Simulation summary

Compound  Space group  Theory  Result
ZrTiSi  Pnma, no. 62  PBEsol  conventional cell volume (12 atoms) 206.6 Å³
Hf2PtN  Cmcm, no. 63  r2SCAN  conventional cell volume (Z = 4) 239.5 Å³
MgSn3Zn2O6  P3m1, no. 156  r2SCAN  conventional cell volume 196.2 Å³; number of atoms in the cell 12
Li3AuCl4  I4/mmm, no. 139  PET-MAD-S 1.6 (machine-learned potential)  conventional cell volume (16 atoms) 303.0 Å³